{"formula": "ZrTe", "sg": "P-6m2", "case": "+2.4% uniaxial strain along [0001]", "xc": "r²SCAN+SOC", "energy relative to the unstrained cell [meV/atom]": 5.421, "uniaxial stress, positive in tension [GPa]": 3.077}
{"formula": "wurtzite aluminium nitride", "case": "ε_biax = +0.5% in the (0001) plane", "xc": "MEAM (force field)", "energy relative to the unstrained cell [meV/atom]": 0.578, "mean in-plane stress, positive in tension [GPa]": 1.746}